Na4H3I (Pm-3m, #221) was studied in GGA-PBEsol, where its mean atomic volume equals 22.3 Å3/atom. Within r²SCANh, La2NCl3 (Ibam, #72) is found to have a theoretical smallest direct band-gap energy Eg,dir of 4.47 eV, a density of 4.47 g cm⁻³ and a signed distance to the hull of all other phases (positive above) of -87 meV/atom. rock salt LiF (+1% biaxial strain in the (111) plane) was studied in PET-MAD-S 1.6 (machine-learned potential), where its strain energy per atom equals 0.843 meV/atom and its mean in-plane stress σ∥ (positive = tensile) equals 1.645 GPa. AgRhS2 (P21/m, #11) was studied in r²SCAN, where its density equals 5.90 g cm⁻³ and its atomisation energy per atom equals 4.02 eV atom⁻¹. Within r²SCAN, CsKGeO3 (C2/m) is found to have a net magnetic moment μ of 0.00 μB per atom. TlBrO3 (R3m, #160) was studied in r²SCAN, where its net magnetic moment μ equals 0.00 μB per atom. NbS2BrCl (Cm, #8) was studied in r²SCAN+D4, where its density equals 4.02 g cm⁻³. Within r²SCAN+U, Mn3CrO6 (P1, #1) is found to have an E_form of -2.06 eV atom⁻¹.